DFT results

Co2NiBe2B in #63, element: Ni; r²SCAN, harmonic; r2SCAN zero-point vibrational energy: 68.2 meV atom⁻¹; lattice vibrational entropy (r2SCAN, T = 298 K): 99.6 J/(mol K); average vibrational frequency of Ni (r2SCAN): 236 cm^-1; Ni-sublattice mean force constant at the r2SCAN level: 222 N/m; square root of the one-axis MSD of nickel atoms at 0 K calculated with the r²SCAN functional: 0.0372 Å; square root of the one-axis MSD of nickel atoms at 298 K calculated with the r²SCAN functional: 0.059 Å